Calculated properties

| crystal | symmetry | case | observed | functional | remark | result |
|---|---|---|---|---|---|---|
| Heusler NbCo2Al | - | - | - | GGA-PBEsol | - | volume 12.8 Å³/atom |
| tetragonal ordered Ta0.1Nb0.9 | P4/mmm | -1% biaxial strain in the (001) plane | - | DFT-LDA | doubtful: the k-mesh, or the interpolation on it, may be too coarse | density of states within about 0.2 eV of the Fermi level 1.539 states/eV per atom |
| hexagonal LiPrGe | P-62m | - | - | r2SCAN meta-GGA | - | shear modulus 39.8 GPa; Young's modulus 96.7 GPa; Poisson ratio 0.22; density 5.32 g/cm³; hydrostatic bulk modulus 56.2 GPa; universal anisotropy index 0.30 |
| trigonal Mg2TiO4 | P-3m1 | - | Mg2TiO4 (cubic, Fd-3m): refractive index = 1.959 (at 589 nm) | GGA-PBEsol | - | lowest optical phonon at the zone centre (negative if imaginary) 90.00 cm⁻¹; mean electronic relative permittivity 3.513; long-wavelength refractive index (mean over directions) 1.874; birefringence (extraordinary less ordinary index) 0.068 |
| tetragonal Er2BiN2 | I4/mmm | - | - | LDA+U | - | net moment 1.18 μB/atom |
| NbF4 | I4/mmm | - | - | r2SCAN+rVV10 | - | mean Bader basin volume (Nb) 10.3 Å³; mean Bader basin volume (F) 13.8 Å³ |
| Cd4OS3 | Pmn21 | (110) surface | - | r2SCAN meta-GGA | - | surface energy 0.46 J/m2 |
| orthorhombic LiPbPaS4 | Imma | - | - | HSE06 hybrid DFT | - | theoretical band gap 2.11 eV |
| orthorhombic MnCo | Pmma | +0.5% biaxial strain in the (001) plane | - | WC | - | density of states within about 0.2 eV of the Fermi level 0.996 states/eV per atom; mean Fermi velocity 2.772 10⁵ m/s |
| cubic V6MnGa (100) | Pm-3 | terminated by half a layer of V, with V2Ga beneath | - | r2SCAN meta-GGA | - | work function 4.05 eV |
| tetragonal Ca2ZnIn | P4/mmm | - | - | r2SCAN meta-GGA | - | quadrupole coupling size (Zn) 3.80 MHz; highest NQR line (Zn) 1.14 MHz; field gradient Vzz (In) 6.99 ×10²¹ V/m²; field gradient's asymmetry (In) 0.00; quadrupole coupling size (In) 130 MHz; highest NQR line (In) 21.7 MHz |
| Y2PdGa | Fm-3m | (110) surface, 12.4 Å film | - | HSE06 hybrid DFT | - | density of states within about 0.2 eV of the Fermi level 0.616 states/eV per atom |
| tetragonal Sr2Au4Ge3Bi | P-4m2 | - | - | r2SCAN meta-GGA | - | colour CIELAB (L*) 74; colour CIELAB (a*) -2; colour CIELAB (b*) -3; colour CIELAB (C*) 3 |
| ScCuNiSn | F-43m | - | - | PET-OMat-S (machine-learned potential) | - | lowest optical phonon at the zone centre (negative if imaginary) 109.5 cm⁻¹ |
| monoclinic Na3FeF6 | P2_1/c | - | - | r2SCAN+U shifted to the HSE06 gap | - | onset of direct absorption at 1 per μm 5.43 eV; theoretical onset above band gap 0.03 eV; onset of direct absorption at 10 per μm 6.46 eV; direct absorption at 589 nm 0.00 per μm; efficiency of an ideal solar cell 0.5 μm thick by direct absorption 0.0 % |
| monoclinic ordered Mg0.5Hg0.5S | Cm | +2% biaxial strain in the (001) plane | - | DFT-LDA | - | theoretical band gap 0.95 eV |